Computed values

## B20 chromium monosilicide
DFT-LDA results
m_spin(Cr): 0.00 Bohr magnetons

## MgSnO3 (magnesium metastannate) [P21/m, monoclinic], under biaxial strain of -3% in the (001) plane
r²SCAN+D3(BJ) results
total energy per atom referenced to zero strain: 11.66 meV/atom
avg. in-plane stress (+ = tension): -4.752 GPa

## GaB4As5 [C2]
r²SCAN+rVV10 results
D_calc: 5.35 g/cm³
formation energy with respect to competing phases: 97 meV/atom
E_coh per atom: 4.44 eV per atom

## LaAg3Ga [Cm, monoclinic]
r2SCAN meta-GGA results
mean net atomic charge of La from Bader analysis: 1.55 e
mean net atomic charge of Ag from Bader analysis: -0.47 e
mean net atomic charge of Ga from Bader analysis: -0.14 e

## AgAlSiSe4 [I-4, tetragonal]
r²SCAN+rVV10 results
G: 16.9 GPa
Young's modulus of elasticity: 44.5 GPa
Poisson coefficient: 0.31
D_calc: 4.55 g/cm³
inverse volume compressibility: 39.1 GPa
universal anisotropy index A^U: 1.4

## K3LaCe2Se6 [C2/m, monoclinic]
r²SCAN+rVV10 results
4f orbital population per Ce atom (occupied states): 1.2
DOS-weighted average of E − E_VBM over occupied Ce 4f states: -0.23 eV
4p orbital population per Se atom (occupied states): 4.8
DOS-weighted average of E − E_VBM over occupied Se 4p states: -2.59 eV

## Hf5Sb3 [Fmmm, orthorhombic], neutral Sb monovacancy (VSb) (10-fold site), supercell of 32 atoms
r2SCAN meta-GGA results
mean outward displacement of first-shell atoms from the defect site: -0.042 Å
maximum displacement of a host atom from its unrelaxed position: 0.183 Å

## LiCeOSe [P4/nmm, tetragonal]
r2SCAN meta-GGA results
energy above the hull (EAH): 0.0 meV/atom
E_coh per atom: 5.36 eV per atom
D_calc: 5.42 g/cm³

## Mg2AlPaS6 [R3, rhombohedral]
r2SCAN meta-GGA results
ab-plane hole mass: 1.9 m_e
m_h* along c: 1.6 m_e

## Sr4Ni3Bi8 [P-4m2, tetragonal]
r²SCAN+rVV10 results
interband part of Im ε(ω) at a photon energy of 0.5 eV: 56
interband part of Im ε(ω) at a photon energy of 0.75 eV: 27
interband part of Im ε(ω) at a photon energy of 1 eV: 15
interband part of Im ε(ω) at a photon energy of 1.25 eV: 12
interband part of Im ε(ω) at a photon energy of 1.5 eV: 9.3
interband part of Im ε(ω) at a photon energy of 2 eV: 6.3

## K4Zn2GeSi [Amm2, orthorhombic]
r2SCAN meta-GGA results
stiffness coefficient c44: 4.5 GPa
stiffness coefficient c55: 21.5 GPa
stiffness coefficient c66: 7.2 GPa

## C18H12Lu2O14 [P-1, triclinic], N at the O position (NO), 2i position, fractional coordinates 0.03, 0.54, 0.62
r²SCAN+rVV10 with HSE06 band edges results
0–0 transition energy for hole capture starting from charge state -1: 2.75 eV
E_rel (h⁺ capture at q = -1): 0.97 eV
average phonon energy ⟨ħω⟩ for hole trapping at a defect of charge -1: 92 meV
classical activation barrier to radiationless hole capture at a centre of charge -1: 0.81 eV
luminescence band maximum for radiative capture of a hole by the defect with charge -1: 1.77 eV
emission bandwidth at 300 K for hole capture by a center of charge -1: 0.73 eV

## non-crystalline Ga0.25Ge0.14Se0.61
r²SCAN+rVV10 results
remark: a learned potential made the glass
material density: 4.68 g/cm³

## Li10SiP2Se12 [P42mc], -1% uniaxial strain along [100]
HSE06 hybrid DFT results
electron band mass: 0.46 m_e

## spinel magnesium orthogermanate, +3.6% uniaxial strain parallel to [001]
HSE06 hybrid DFT results
calculated VBM–CBM gap: 5.06 eV
measured: Mg2GeO4 (spinel, Fd-3m): optical gap = 5.1 eV (film, spectroscopic ellipsometry)

## (11-20) CuGeAsS surface [R3m, rhombohedral], d_slab = 7.6 Å
DFT-LDA results
E_vac − E_VBM: 5.17 eV

## Sr2AgIn [Fm-3m, cubic]
r2SCAN meta-GGA results
formation energy per atom: -0.36 eV per atom

## Sr2SbCl [I41/amd, tetragonal]
r²SCAN+rVV10 results
energy above the hull (EAH): 71 meV/atom
E_coh per atom: 3.87 eV per atom
D_calc: 4.06 g/cm³
formation energy with SOC: -1.873 eV per atom

## In2Ga2PAs3 [F-43m, cubic]
GGA-PBEsol results
formation energy per atom: -0.23 eV per atom

## Rb2KPaI8 [P-1]
r²SCAN+rVV10 results
mean net atomic charge of Rb from Bader analysis: 0.83 e
mean net atomic charge of K from Bader analysis: 0.84 e
mean net atomic charge of Pa from Bader analysis: 2.14 e
mean net atomic charge of I from Bader analysis: -0.58 e

## LiZrPd2 [P63/mmc, hexagonal]
r2SCAN meta-GGA results
elastic tensor component C33: 224.8 GPa
elastic tensor component C44: 42.05 GPa
Poisson's ratio from the Hill-averaged bulk and shear moduli: 0.342
longitudinal wave velocity of the polycrystalline aggregate: 4.764 km/s
S-wave velocity of the polycrystalline material: 2.334 km/s
Debye temperature Θ_D from the average sound velocity: 305.9 K

## CaZn3Al2 [P6/mmm]
r2SCAN meta-GGA results
DOS at the Fermi level: 0.29 per eV per atom

## perovskite CaTcO3, temp. 300 K
r2SCAN meta-GGA results
upper cut-off frequency enclosing 50% of the integrated spectral thermal conductivity κ(ω): 92 cm^-1
upper cut-off frequency enclosing 90% of the integrated spectral thermal conductivity κ(ω): 254 cm^-1

## non-crystalline Hf–Si–N–O (18.2 at.% Hf, 18.2 at.% Si, 18.2 at.% N and 45.5 at.% O), interstitial Li (Li_i), ⟨…⟩ over sites
HSE06 hybrid DFT results
remark: this method failed its lab check in oxides; a learned potential made the glass; the carrier often lies away from the defect
(+/0) thermodynamic transition level above the valence band edge: 3.56 eV
(+/0) thermodynamic transition level below the conduction band edge: 0.82 eV